{"formula": "Cs2NaInAs2", "sg": "Ibam", "xc": "r2SCAN+rVV10", "E_f [eV atom⁻¹]": -0.69}
{"formula": "BiOI/MoₓW₁₋ₓSe₂ (x = 0.5) bilayer", "xc": "r2SCAN+rVV10 with HSE06 band edges", "remark": "this method failed a lab check: barrier for holes", "valence band offset Ev(Mo₀.₅W₀.₅Se₂) − Ev(BiOI) [eV]": 1.373}
{"formula": "Fddd TiSi2(001) on I-4 InPS4(100)", "xc": "r2SCAN+rVV10", "remark": "this method failed a lab check: work of separation", "work of separation per unit area [J m-2]": 1.24}
{"formula": "Ti₂Si (titanium silicide)", "sg": "I4/mcm, no. 140", "xc": "PBEsol+DMFT", "max. long-lived d moment (PM state) [μB]": 0.094, "largest instantaneous d-electron local moment [μB]": 1.646, "effective mass enhancement": 1.173}
{"formula": "Cs₂Ho₂HfTe₆ (cesium holmium hafnium telluride)", "sg": "C2/m, no. 12", "xc": "r2SCAN+rVV10", "remark": "4f levels left out", "calculated minimum direct energy gap [eV]": 1.60, "calculated band-gap energy (incl. SOC) [eV]": 0.77, "calculated smallest direct gap including spin–orbit coupling (SOC) [eV]": 1.23}
{"formula": "Ti₆Sn₂S (titanium tin sulfide)", "sg": "P6̄2m, no. 189", "xc": "r²SCAN", "Ti 3d projected DOS at the Fermi level (states/eV per Ti atom)": 1.02, "Sn 5s projected DOS at the Fermi level (states/eV per Sn atom)": 0.007, "Sn 5p projected DOS at the Fermi level (states/eV per Sn atom)": 0.13, "S 3p projected DOS at the Fermi level (states/eV per S atom)": 0.027}
{"formula": "Cu (copper)", "sg": "P6/mmm, no. 191", "xc": "r²SCAN", "mean Bader atomic volume of copper [Å3]": 11.6}
{"formula": "NaCaInBr₆ (sodium calcium indium bromide)", "sg": "P3̄1c, no. 163", "xc": "r2SCAN+rVV10 shifted to the HSE06 gap", "long-wavelength limit of the optical refractive index n∞": 1.85, "high-frequency dielectric constant": 3.43, "refractive index n (λ = 589 nm)": 1.90, "Δn(λ → ∞)": 0.012, "birefringence Δn at 589 nm": 0.013, "Abbe value": 24}